Calculated properties

intermetallic Sc3Mg2Pd2 (C2/m)
functional: r²SCAN
unit-cell volume (14 atoms): 290.4 Å³